Task: estimate the DFT-HSE06 result for Sn on Al's site in amorphous AlN (mean over sites) (remark: this method failed its lab check in oxides; a learned potential made the glass).
Answer: transition level above valence band (+1/0) 2.31 eV, transition level below conduction band (+1/0) 1.21 eV, transition level above valence band (0/-1) 1.94 eV, transition level below conduction band (0/-1) 1.58 eV, transition level above valence band (+1/-1) 2.12 eV and transition level below conduction band (+1/-1) 1.39 eV

Task: estimate the DFT-HSE06 result for the nitrogen-nitrogen pair (N_O–N_O) in anatase (titania) (remark: a level of N_O–N_O may be missing).
Answer: transition level above valence band (+4/+2) 2.50 eV, transition level below conduction band (+4/+2) 1.15 eV, transition level above valence band (+2/-2) 2.97 eV and transition level below conduction band (+2/-2) 0.67 eV

Task: estimate the DFT-HSE06 result for hydrogen at an interstitial site (H_i) in 4M-yttrium selenide fluoride.
Answer: transition level above valence band (+1/-1) 1.74 eV and transition level below conduction band (+1/-1) 1.32 eV

Q: What does r2SCAN with HSE06 band edges give for the beryllium self-interstitial (Be_i) in ordered BeTe0.5Se0.5 in No. 122?
A: The transition level above valence band (+2/+1) is 1.61 eV, the transition level below conduction band (+2/+1) is 1.34 eV, the transition level above valence band (+1/0) is 1.74 eV, the transition level below conduction band (+1/0) is 1.21 eV and the transition level above valence band (0/-1) is 2.90 eV.

Task: estimate the r2SCAN with HSE06 band edges result for F on O's site in Ba2Hf3O8 in C2/m (site 8j at 0.09 0.22 0.89).
Answer: transition level above valence band (+1/0) 4.93 eV and transition level below conduction band (+1/0) 0.77 eV

Q: What does DFT-HSE06 give for C on O's site in BaSi2O5 in Pnma (site 4c at 0.34 0.25 0.04)?
A: The transition level above valence band (+2/+1) is 0.90 eV, the transition level below conduction band (+2/+1) is 5.70 eV, the transition level above valence band (+1/0) is 0.95 eV, the transition level below conduction band (+1/0) is 5.65 eV, the transition level above valence band (0/-1) is 3.66 eV and the transition level below conduction band (0/-1) is 2.95 eV.

Task: estimate the r2SCAN+rVV10 with HSE06 band edges result for an erbium-for-antimony substitution (Er_Sb) in SbAs3Se6 in No. 11 (remark: 4f levels left out).
Answer: transition level above valence band (+2/0) 0.11 eV and transition level below conduction band (+2/0) 0.83 eV

Task: estimate the DFT-HSE06 result for a silicon-for-phosphorus substitution (Si_P) in AsP in No. 12 (remark: further charges may be stable).
Answer: transition level above valence band (+1/0) 0.08 eV and transition level below conduction band (+1/0) 0.19 eV